{"compound": "CaCu3(P2O7)2", "space_group": "No. 14", "method": "r²SCAN", "energy separation to the next valence band of the same spin [eV]": 0.01}
{"compound": "Ag2CuHgCl6", "space_group": "P1", "method": "r²SCAN+rVV10", "energy separation to the next valence band of the same spin [eV]": 0.02}
{"compound": "Tl2CuHgI6", "space_group": "No. 12", "method": "r²SCAN+rVV10", "energy separation to the next valence band of the same spin [eV]": 0.31}
{"compound": "Cu3Sc2(SeO3)6", "space_group": "No. 14", "method": "r²SCAN", "energy separation to the next valence band of the same spin [eV]": 0.00}
{"compound": "C8H9CuF8N4Sb", "space_group": "No. 129", "method": "r²SCAN+rVV10", "energy separation to the next valence band of the same spin [eV]": 0.07}
{"compound": "Ba2MnAlS5", "space_group": "No. 36", "method": "r²SCAN+rVV10", "energy separation to the next valence band of the same spin [eV]": 0.66}
{"compound": "Tl2PdF8", "space_group": "No. 12", "method": "r²SCAN", "energy separation to the next valence band of the same spin [eV]": 0.31}
{"compound": "Ni3OF5", "space_group": "No. 1", "method": "r²SCAN+U", "energy separation to the next valence band of the same spin [eV]": 0.06}
{"compound": "TiSiTe3", "space_group": "R-3", "method": "r²SCAN+rVV10", "energy separation to the next valence band of the same spin [eV]": 0.01}
{"compound": "Ni5(PO4)4", "space_group": "P-1", "method": "r²SCAN+U", "energy separation to the next valence band of the same spin [eV]": 0.01}
{"compound": "CsTcHCl6", "space_group": "Cm", "method": "r²SCAN+rVV10", "energy separation to the next valence band of the same spin [eV]": 0.16}
{"compound": "β-copper pyroarsenate", "method": "r²SCAN", "energy separation to the next valence band of the same spin [eV]": 0.61}
{"compound": "Tl2CuZnF6", "space_group": "I4/mmm", "method": "r²SCAN", "energy separation to the next valence band of the same spin [eV]": 0.06}
{"compound": "Ba3Mn2ZrO9", "space_group": "No. 194", "method": "r²SCAN+U", "energy separation to the next valence band of the same spin [eV]": 0.00}
{"compound": "Cs2US3", "space_group": "No. 12", "method": "r²SCAN+rVV10", "energy separation to the next valence band of the same spin [eV]": 0.00}
{"compound": "double perovskite Ba2TbOsO6", "method": "r²SCAN", "energy separation to the next valence band of the same spin [eV]": 0.33}
{"compound": "copper(II) bromide (CuBr2)", "space_group": "No. 12", "method": "r²SCAN+rVV10", "energy separation to the next valence band of the same spin [eV]": 0.03}
{"compound": "Mn3PS8", "space_group": "No. 166", "method": "r²SCAN+rVV10", "energy separation to the next valence band of the same spin [eV]": 0.62}
{"compound": "Ba2MnSnO6", "space_group": "Fm-3m", "method": "r²SCAN+U", "energy separation to the next valence band of the same spin [eV]": 0.00}
{"compound": "MnBr2·2H2O", "space_group": "No. 12", "method": "r²SCAN+U+rVV10", "energy separation to the next valence band of the same spin [eV]": 0.07}
{"compound": "Na2CdMnBr6", "space_group": "No. 146", "method": "r²SCAN+U+rVV10", "energy separation to the next valence band of the same spin [eV]": 0.12}
{"compound": "CmHCl2", "space_group": "No. 160", "method": "r²SCAN+rVV10", "energy separation to the next valence band of the same spin [eV]": 0.77}
{"compound": "chromium niobate (CrNbO4)", "space_group": "No. 12", "method": "r²SCAN+U", "energy separation to the next valence band of the same spin [eV]": 0.03}
{"compound": "CsCuRuF6", "space_group": "C2/c", "method": "r²SCAN", "energy separation to the next valence band of the same spin [eV]": 0.15}
{"compound": "Cs2TlCuF6", "space_group": "Fm-3m", "method": "r²SCAN", "energy separation to the next valence band of the same spin [eV]": 0.97}
{"compound": "NaMgNiIO6", "space_group": "P312", "method": "r²SCAN", "energy separation to the next valence band of the same spin [eV]": 0.00}
{"compound": "barium manganese tantalate (Ba3MnTa2O9)", "space_group": "No. 164", "method": "r²SCAN+U", "energy separation to the next valence band of the same spin [eV]": 0.00}
{"compound": "C10H14F6N2O4V2", "space_group": "No. 2", "method": "r²SCAN+rVV10", "energy separation to the next valence band of the same spin [eV]": 0.02, "splitting between the highest spin-up and highest spin-down valence states [eV]": 2.72}
{"compound": "KNa2CeI6", "space_group": "No. 146", "method": "r²SCAN+U", "energy separation to the next valence band of the same spin [eV]": 0.58, "splitting between the highest spin-up and highest spin-down valence states [eV]": 0.57}
{"compound": "CsTl2TiBr6", "space_group": "No. 12", "method": "r²SCAN+U+rVV10", "energy separation to the next valence band of the same spin [eV]": 0.98}
{"compound": "FeTiSbO6", "space_group": "No. 163", "method": "r²SCAN+U", "energy separation to the next valence band of the same spin [eV]": 0.03}
{"compound": "TlCoScF6", "space_group": "C2/m", "method": "r²SCAN+U", "energy separation to the next valence band of the same spin [eV]": 0.06}